DFT results

BEEF-vdW gives NaPbMnH6 (F-43m) an electronic density of states near the Fermi level (within about 0.2 eV) of 0.402 states/eV per atom, a spin polarisation in the vicinity of the Fermi level of -100 % and a largest local spin magnetic moment μ_spin of 2.162 μ_B. r²SCAN gives Ga₂Pd₂LaBa (#164) an average volume per atom of 25 Å³ per atom. r2SCAN+rVV10 predicts that BaVP (P4/nmm) has a closest V–P contact distance of 2.44 Å and a closest Ba–P contact distance of 3.21 Å. r2SCAN with HSE06 band edges predicts that Mn on Y's site in SrY2O4 (Cmcm) (in the growth that favours it most) (remark: further charges may be stable) has a ΔEf(q = -1) with the Fermi energy at the VBM of 4.15 eV.